Computed values

C$_{8}$H$_{12}$N$_{6}$NiO$_{6}$ in P2$_{1}$/c, no. 14 by r²SCAN+rVV10 -> C11 37.3 GPa, C12 27.0 GPa, C13 15.5 GPa, C22 51.4 GPa, C23 27.1 GPa, C33 23.8 GPa
La$_{5}$PSe$_{4}$ in I4/mmm, no. 139 by DFT-HSE06 -> calculated band gap E$_{g}$ 0.0 eV